Calculations on orthorhombic BiPbRb in Imm2, no. 44 with r2SCAN+rVV10 yield a CIELAB lightness L* of 88, a CIELAB a* (+ red, − green) of 0.00, a CIE 1976 b* coordinate of 4 and a CIELAB chroma C* of 4.
Calculations on tetragonal AuPt4Sr2Ge3 in P-4m2, no. 115 with r2SCAN meta-GGA yield a CIELAB lightness L* of 77, a CIELAB a* (+ red, − green) of 5, a CIE 1976 b* coordinate of 3 and a CIELAB chroma C* of 5.
Calculations on orthorhombic Pd3Y4Si in Pmm2, no. 25 with r2SCAN meta-GGA yield a CIELAB lightness L* of 77, a CIELAB a* (+ red, − green) of -2, a CIE 1976 b* coordinate of 8 and a CIELAB chroma C* of 8.
With r2SCAN meta-GGA, we obtain for monoclinic Ag4Mg2Sr3 in C2/m, no. 12 a CIELAB lightness L* of 89, a CIELAB a* (+ red, − green) of -1, a CIE 1976 b* coordinate of 2 and a CIELAB chroma C* of 2.
Calculations on HgMnTe2 in R3m with r2SCAN+rVV10 yield a CIELAB lightness L* of 72, a CIELAB a* (+ red, − green) of 1, a CIE 1976 b* coordinate of 0.00 and a CIELAB chroma C* of 1.
Calculations on monoclinic Rh2Zr6N in C2/m, no. 12 with r2SCAN meta-GGA yield a CIELAB lightness L* of 79, a CIELAB a* (+ red, − green) of 0.00, a CIE 1976 b* coordinate of 5 and a CIELAB chroma C* of 5.
Calculations on rhombohedral CuPt3B in R-3m, no. 166 with r2SCAN meta-GGA yield a CIELAB lightness L* of 80, a CIELAB a* (+ red, − green) of 2, a CIE 1976 b* coordinate of 7 and a CIELAB chroma C* of 8.
Calculations on hexagonal SnZnZr4C2 in P-6m2, no. 187 with r2SCAN meta-GGA yield a CIELAB lightness L* of 75, a CIELAB a* (+ red, − green) of 1, a CIE 1976 b* coordinate of 8 and a CIELAB chroma C* of 8.
With r2SCAN meta-GGA, we obtain for hexagonal SnCdEu in P6_3mc, no. 186 a CIELAB lightness L* of 82, a CIELAB a* (+ red, − green) of -6, a CIE 1976 b* coordinate of 3 and a CIELAB chroma C* of 6.
Calculations on orthorhombic Pt5Mg2Sb in Pbam, no. 55 with r2SCAN meta-GGA yield a CIELAB lightness L* of 85, a CIELAB a* (+ red, − green) of -1, a CIE 1976 b* coordinate of 6 and a CIELAB chroma C* of 6.
Calculations on hexagonal Ga4MgY in P-6m2, no. 187 with r2SCAN meta-GGA yield a CIELAB lightness L* of 84, a CIELAB a* (+ red, − green) of 2, a CIE 1976 b* coordinate of -4 and a CIELAB chroma C* of 4.
Calculations on half-Heusler NiMnAs with r2SCAN meta-GGA yield a CIELAB lightness L* of 68, a CIELAB a* (+ red, − green) of 2, a CIE 1976 b* coordinate of -5 and a CIELAB chroma C* of 6.
With r2SCAN meta-GGA, we obtain for trigonal Sn2Ti4BN in P-3m1, no. 164 a CIELAB lightness L* of 78, a CIELAB a* (+ red, − green) of 0.00, a CIE 1976 b* coordinate of 2 and a CIELAB chroma C* of 2.
With r2SCAN meta-GGA, we obtain for tetragonal AlInAu2Pd2Ti2 in P-4m2, no. 115 a CIELAB lightness L* of 71, a CIELAB a* (+ red, − green) of -1, a CIE 1976 b* coordinate of -4 and a CIELAB chroma C* of 4.
Calculations on orthorhombic GaRh3 in Pmmn, no. 59 with r2SCAN meta-GGA yield a CIELAB lightness L* of 84, a CIELAB a* (+ red, − green) of 2, a CIE 1976 b* coordinate of 3 and a CIELAB chroma C* of 3.
Calculations on orthorhombic dicobalt phosphide with r2SCAN meta-GGA yield a CIELAB lightness L* of 77, a CIELAB a* (+ red, − green) of -1, a CIE 1976 b* coordinate of 1 and a CIELAB chroma C* of 1.